Computed values

VMnCoGa [P-43m]
functional: r2SCAN+DMFT at 600 K with a fixed double counting
sensitivity of the electrical resistivity to a factor-of-ten decrease in the assumed scattering rate: 75 %